Calculated properties

formula; space group; system; functional; remark; result
intermetallic SrGaSn; P63/mmc; -; r²SCAN; -; formation enthalpy -0.64 eV atom⁻¹
kesterite Cu2ZnSnSe4; -; N_Se defect, in the growth that favours it most; r2SCAN with HSE06 band edges; -; ΔHf (EF = E_VBM + Eg/2) 2.77 eV
AuSb2H4F16; P-1; -; r2SCAN+rVV10; -; "stiffness coefficient c44 7.1 GPa; stiffness coefficient c55 14.4 GPa; stiffness coefficient c66 13.4 GPa; stiffness coefficient c14 -0.3 GPa; stiffness coefficient c15 -0.7 GPa; stiffness coefficient c16 0.6 GPa"
C18H15ClO4; P21; -; HSE06; -; calculated E_gap 3.80 eV
lanthanum aluminum hydride LaAlH6; R-3m; -; r²SCAN; -; net magnetic moment μ 0.00 μB/atom
ZnTe(100)/Ba2BiSbO6(01-12) interface, lattice match 3; -; -; r2SCAN+rVV10; -; closest atomic contact across the interface 1.89 Å
intermetallic Nb6RuPt; Pm-3; -; r²SCAN; -; DOS(EF) 0.57 per eV per atom
LiTl(110)/Ag2GeO3(001) interface; -; -; r2SCAN+rVV10; -; "closest atomic contact across the interface 1.83 Å; dipole-induced potential shift at the interface -2.19 eV"
Ge2TeSe; R-3m; Te 3d core level, reference: NiTe2, in space group 164; r²SCAN; -; "binding energy below the valence band edge 572.87 eV; core-level ΔEb 0.25 eV; core-level binding energy shift due to initial-state effects -0.18 eV; screening contribution to the core-level shift 0.42 eV"
ScAl2N3; Pmn21; -; r²SCAN; -; calculated minimum vertical gap between the valence and conduction bands 3.45 eV
iron nickel boride FeNi7B4; Cmm2; -; PBEsol+SOC; -; "electronic density of states near the Fermi level (within about 0.4 eV) 0.707 states/eV per atom; max. atomic spin moment ms 1.646 Bohr magnetons; maximum magnitude of the site-projected orbital moment 0.023 Bohr magnetons"
rubidium copper nickel chloride Rb3Cu2NiCl9; P-3m1; -; r2SCAN+U; -; atomic volume 23.0 Å3/atom
intermetallic La3NiIr2Sn3; P-62m; -; r²SCAN; -; "optical reflectivity R at 450 nm 49 %; optical reflectivity R at 550 nm 48 %; optical reflectivity R at 633 nm 52 %; optical reflectivity R at 650 nm 53 %"
Zn3(PO4)2; P21/c; -; r²SCAN; -; "electric field gradient (EFG) Vzz at phosphorus nuclei -1.13 ×10²¹ V/m²; EFG asymmetry parameter η at the P site 0.51"
Ag4SiO4; P42/n; Sr_Ag defect, in equilibrium with the phases into which the crystal would decompose; r2SCAN with HSE06 band edges; further charges may be stable; "formation energy in the +1 charge state with the Fermi level at the valence band maximum 1.12 eV; formation energy in the -1 charge state with the Fermi level at the valence band maximum 4.47 eV"
chalcopyrite CuBSe2; -; -; r²SCAN; -; specific heat c at room temperature 0.372 J g⁻¹ K⁻¹
NaPO3; P-1; Cu_i defect, in the growth that favours it most; r2SCAN with HSE06 band edges; -; "formation energy in the +3 charge state with the Fermi level at the valence band maximum -2.70 eV; formation energy in the +2 charge state with the Fermi level at the valence band maximum -3.33 eV; formation energy in the +1 charge state with the Fermi level at the valence band maximum -1.72 eV; formation energy in the 0 charge state with the Fermi level at the valence band maximum 3.98 eV; formation energy in the -1 charge state with the Fermi level at the valence band maximum 8.06 eV"
ZnAlAsSe; R3m; As_Se defect; r2SCAN with HSE06 band edges; -; "number of unpaired electrons in the 0 charge state 1; number of unpaired electrons in the -1 charge state 0.00"
magnesium zinc telluride Mg3ZnTe4; P-43m; (100) slab; r²SCAN; -; surface energy σ 0.53 J/m2
intermetallic Hf5Cr; P4/mmm; -; PBEsol+SOC; -; net magnetic moment μ 0.36 μB/atom
Ba3(PSe4)(PO4); P-1; conduction-band electrons; r2SCAN + SOC; -; "thermopower at room temperature for a doping level of 1e+18 cm⁻³ -502 μV/K; thermopower at room temperature for a doping level of 1e+19 cm⁻³ -309 μV/K; thermopower at room temperature for a doping level of 1e+20 cm⁻³ -139 μV/K; thermopower at room temperature for a doping level of 1e+21 cm⁻³ -12 μV/K"
europium palladium phosphide EuPdP; P63/mmc; -; r²SCAN; -; "ρλ product along the least favorable axis 37.2 ×10⁻¹⁶ Ω m²; degree of transport spin polarisation -38 %"
Na2Be4(B2O5)(BO3)2; P1; -; SCAN; -; "cell parameter a 8.818 Å; lattice constant b 12.678 Å; unit-cell edge length c 15.190 Å; angle between the b and c axes 89.99 degrees; β 89.98 degrees; interaxial angle gamma 69.56 degrees"
Se80Ge20 glass; -; -; r2SCAN+rVV10; "a learned potential made the glass; this method failed its lab check; its conductivities tend to be low"; "Allen-Feldman thermal conductivity at room temperature 0.132 W/mK; thermal diffusivity a (T = 300 K) 0.105 mm²/s"
yttrium zinc nitride YZn3N3; P63/mmc; H_i defect, in the growth that favours it most; r2SCAN with HSE06 band edges; -; ΔHf (EF = E_VBM + Eg/2) 0.86 eV
zinc aluminum telluride ZnAl2Te4; P-42m; -; GW (G0W0@HSE06); -; calculated Eg^dir 2.629 eV
Ca2CuAu2; Immm; -; r²SCAN; metallic, and in good metals electrons carry most of the heat; "Pugh's ratio B/G 3.35; longitudinal wave velocity 3.39 km s⁻¹; transverse sound velocity 1.57 km s⁻¹; mean sound speed 1.77 km s⁻¹; Debye temperature 187 K; lower limit of lattice thermal conductivity 0.46 W/mK"
calcium bismuth telluride Ca4Bi2Te; I-42d; p-type carriers; r2SCAN + SOC; The undoped crystal's own electrons and holes change the coefficient by 10 μV/K or more up to 10¹⁸ per cm³ at 900 K, and the second set's often at heavier doping and lower temperature too. Those values hang on the gap, and on giving electrons and holes the same relaxation time. r2SCAN usually makes a gap too narrow. HSE06 gives these bands a gap of 1.19 eV; "thermopower at room temperature for a doping level of 1e+18 cm⁻³ 322 μV/K; thermopower at room temperature for a doping level of 1e+19 cm⁻³ 158 μV/K; thermopower at room temperature for a doping level of 1e+20 cm⁻³ 67 μV/K"
LiGeNbO5; Pnma; -; r²SCAN; -; "averaged Li self-IFC 44 N/m; averaged Ge self-IFC 582 N/m; averaged Nb self-IFC 580 N/m; averaged O self-IFC 261 N/m"
iron palladium telluride Fe2Pd8Te; C2/m; -; r²SCAN; -; atomic volume 15.3 Å3/atom
Sc6CO2N2; C2/m; -; r²SCAN; -; "real part of the dielectric function at 633 nm 1.3; imaginary part of the dielectric constant at a wavelength of 633 nm 6.8"
nickel manganese sulfide NiMn2S4; Fd-3m; -; r²SCAN; -; bulk modulus K 77 GPa